Calculated properties

crystal; space group; theory; result
Fr₂MoBr₆; Fm3̄m, #225; r²SCAN+U+rVV10; "unsigned on-site spin magnetic moment (Mo, w/ SOC) 1.62 μ_B; total spin magnetic moment with spin-orbit coupling 2.00 μB per formula unit"
Cs2Cu3SnF12; R-3m; r²SCAN; "unsigned on-site spin magnetic moment (Cu, w/ SOC) 0.75 μ_B; total spin magnetic moment with spin-orbit coupling 1.00 μB per formula unit"
Yb2RhRuO6; C2/m; r²SCAN; "unsigned on-site spin magnetic moment (Yb, w/ SOC) 0.56 μ_B; unsigned on-site spin magnetic moment (Ru, w/ SOC) 0.90 μ_B; total spin magnetic moment with spin-orbit coupling 2.79 μB per formula unit"
ScHf₂Fe₄Ge₄; Immm, #71; r²SCAN; unsigned on-site spin magnetic moment (Fe, w/ SOC) 2.37 μ_B
UIr; Cmcm, #63; r²SCAN; unsigned on-site spin magnetic moment (U, w/ SOC) 1.62 μ_B
CuMnPa₂O₈; P1, #1; r²SCAN; "unsigned on-site spin magnetic moment (Cu, w/ SOC) 0.66 μ_B; unsigned on-site spin magnetic moment (Mn, w/ SOC) 2.51 μ_B"
BaCoPaO5; C2/c; r²SCAN+U; unsigned on-site spin magnetic moment (Co, w/ SOC) 2.86 μ_B
PdAuF₆; P1̄, #2; r²SCAN+rVV10; unsigned on-site spin magnetic moment (Au, w/ SOC) 0.48 μ_B
Cs₃Ce₂AcSe₆; C2/m, #12; r²SCAN+rVV10; unsigned on-site spin magnetic moment (Ce, w/ SOC) 1.01 μ_B
Zn₂NiTa₂O₈; C2/c, #15; r²SCAN+U; "unsigned on-site spin magnetic moment (Ni, w/ SOC) 1.72 μ_B; total spin magnetic moment with spin-orbit coupling 2.00 μB per formula unit"
HgAuBr₄; C2/c, #15; r²SCAN+rVV10; unsigned on-site spin magnetic moment (Au, w/ SOC) 0.37 μ_B
WFe₂Pt; I4̄m2, #119; r²SCAN; "unsigned on-site spin magnetic moment (W, w/ SOC) 0.60 μ_B; total spin magnetic moment with spin-orbit coupling 3.88 μB per formula unit"
NiRhIr₆; P4/mmm, #123; r²SCAN; unsigned on-site spin magnetic moment (Ni, w/ SOC) 0.76 μ_B
Na₂Cr₂HfS₆; C2/m, #12; r²SCAN; unsigned on-site spin magnetic moment (Cr, w/ SOC) 2.75 μ_B
CrMnIr₂; P4/mmm, #123; r²SCAN; "unsigned on-site spin magnetic moment (Cr, w/ SOC) 2.71 μ_B; unsigned on-site spin magnetic moment (Mn, w/ SOC) 3.31 μ_B; total spin magnetic moment with spin-orbit coupling 0.45 μB per formula unit"
SrHgNpI₆; P312, #149; r²SCAN+rVV10; unsigned on-site spin magnetic moment (Np, w/ SOC) 3.11 μ_B
NaNp₂F₈; C2/m, #12; r²SCAN; "unsigned on-site spin magnetic moment (Np, w/ SOC) 2.88 μ_B; total spin magnetic moment with spin-orbit coupling 6.75 μB per formula unit"
Y2MgSn2; Immm; r²SCAN; "unsigned on-site spin magnetic moment (Y, w/ SOC) 0.23 μ_B; total spin magnetic moment with spin-orbit coupling 1.19 μB per formula unit"
KNa₂PuI₆; R3, #146; r²SCAN+rVV10; "unsigned on-site spin magnetic moment (Pu, w/ SOC) 4.76 μ_B; total spin magnetic moment with spin-orbit coupling 4.87 μB per formula unit"
BiFeO(AsO₄); P1̄, #2; r²SCAN+U; unsigned on-site spin magnetic moment (Fe, w/ SOC) 3.43 μ_B
TlNiRhCl6; P312; r²SCAN+U+rVV10; unsigned on-site spin magnetic moment (Ni, w/ SOC) 1.67 μ_B
OsOF3; Cmcm; r²SCAN+rVV10; unsigned on-site spin magnetic moment (Os, w/ SOC) 0.74 μ_B
GdAgTe₂; P4̄2₁m, #113; r²SCAN+rVV10; unsigned on-site spin magnetic moment (Gd, w/ SOC) 6.99 μ_B
Pd₁₄PtZn; P4/mmm, #123; r²SCAN; "unsigned on-site spin magnetic moment (Pd, w/ SOC) 0.27 μ_B; unsigned on-site spin magnetic moment (Pt, w/ SOC) 0.33 μ_B; total spin magnetic moment with spin-orbit coupling 3.97 μB per formula unit"
HfTi₆Nb; Amm2, #38; r²SCAN; unsigned on-site spin magnetic moment (Nb, w/ SOC) 0.18 μ_B
OsBrCl₆; C2/c, #15; r²SCAN+rVV10; unsigned on-site spin magnetic moment (Os, w/ SOC) 1.39 μ_B
Sc3NpS6; P21/m; r²SCAN; "unsigned on-site spin magnetic moment (Np, w/ SOC) 3.48 μ_B; total spin magnetic moment with spin-orbit coupling 3.87 μB per formula unit"
HfV₅Ga₆; Cmmm, #65; r²SCAN; unsigned on-site spin magnetic moment (Hf, w/ SOC) 0.30 μ_B
Ag2Sc2NpS6; C2/m; r²SCAN; unsigned on-site spin magnetic moment (Np, w/ SOC) 2.76 μ_B
CrUSe3; Pnma; r²SCAN; "unsigned on-site spin magnetic moment (Cr, w/ SOC) 3.28 μ_B; unsigned on-site spin magnetic moment (U, w/ SOC) 2.24 μ_B; total spin magnetic moment with spin-orbit coupling 5.89 μB per formula unit"
Ti₂PdPt; Cmmm, #65; r²SCAN; unsigned on-site spin magnetic moment (Ti, w/ SOC) 0.64 μ_B
TaCr2Si6; C222; r²SCAN; unsigned on-site spin magnetic moment (Cr, w/ SOC) 0.68 μ_B